First-principles data

tetragonal SrAl2TiO6 (I-42m, #121)
functional: MACE-MPA-0 (machine-learned potential)
unit cell volume: 205.0 Å³
number of atoms in the cell: 20